Computed values

BaTiTa2O8 (space group P-3m1, #164), keeping the BaTiV2O8 lattice by HSE06 hybrid DFT => min. optical phonon freq. at Γ (imag. as negative) -130.2 cm^-1
Ba2MnNpS6 (space group C2/m) by r2SCAN meta-GGA => CBM effective mass 0.91 m_0
GaAl2N3 (space group Cm, #8), free holes by r2SCAN+SOC => S at carrier concentration 1e+18 cm⁻³ and T = 300 K 652 μV/K, S at carrier concentration 1e+19 cm⁻³ and T = 300 K 455 μV/K, S at carrier concentration 1e+20 cm⁻³ and T = 300 K 264 μV/K, S at carrier concentration 1e+21 cm⁻³ and T = 300 K 111 μV/K
Na3TcBr7 (space group Cm, #8) by r2SCAN+rVV10 => net spin moment 0.00 μB per atom
(100) V4BS8 surface (space group F-43m, #216) by r2SCAN meta-GGA => γ_surf 0.45 J m-2
C4H12Cl4Se2Te (space group P21/c, #14) by r2SCAN+rVV10 shifted to the HSE06 gap => computed absorption onset energy minus bandgap 0.05 eV, photon energy hν at the 10 per micron onset of direct absorption 2.43 eV, direct optical absorption coefficient α at λ = 589 nm 0.00 per μm, maximum theoretical PV efficiency for a 0.5-micrometer-thick absorber (direct absorption only) 13.9 %
Mg2RhH4 (space group Immm, #71) by r2SCAN meta-GGA => V/N 10.7 Å³/atom
GdNi2B2C (gadolinium nickel borocarbide) (space group I4/mmm, #139) by r2SCAN meta-GGA => B 2p orbital occupancy per atom 2.6, occupied B 2p band center relative to the Fermi level -4.86 eV, C 2p orbital occupancy per atom 3.3, occupied C 2p band center relative to the Fermi level -4.96 eV
orthorhombic MnCoGe by r2SCAN meta-GGA => ZPE-induced relative change in equilibrium volume 0.55 % of volume, V(300 K) 13.14 Å³/atom, crystal density (300 K) 7.85 g cm⁻³, bulk modulus without zero-point or thermal effects 138 GPa, bulk modulus K at T = 0 K 134 GPa, bulk modulus K at T = 300 K 129 GPa
Ga2SiSe (space group I-42d, #122) by r2SCAN meta-GGA (remark: signs depend on the cell's orientation) => ionic contribution to the clamped EO tensor element r63 0.06 pm/V, ionic contribution to the clamped EO tensor element r41 -0.21 pm/V
RbLa4As2Te3 (space group R3m, #160) by r2SCAN meta-GGA => net spin moment 0.00 μB per atom
Cr8Pt (space group I4/mmm, #139), keeping the V8Pt lattice by DFT-LDA => DOS within ~0.2 eV of E_F 1.229 states/eV per atom
β-aluminium titanate by AFQMC on the volume (with the RPA's size correction) => B_0 (AFQMC) 201 GPa, volume from auxiliary-field quantum Monte Carlo 10.19 Å³/atom, relative AFQMC correction to the equilibrium volume 0.4 %
Sr3Ag2Bi4 (space group C2/m) by r2SCAN+rVV10 => strontium 4d density of states at the Fermi energy per eV per strontium atom 0.061, silver 4d density of states at the Fermi energy per eV per silver atom 0.013, bismuth 6s density of states at the Fermi energy per eV per bismuth atom 0.007, bismuth 6p density of states at the Fermi energy per eV per bismuth atom 0.13
In2S3 (indium(III) sulfide) (space group Cm, #8), two-dimensional (2D) nanosheet, 3-layer-thick film by r2SCAN+D3(BJ) (remark: doubtful) => CBM effective mass 0.43 m_0
hexagonal BaFeO3 by r2SCAN meta-GGA => computed band gap E_g 0.00 eV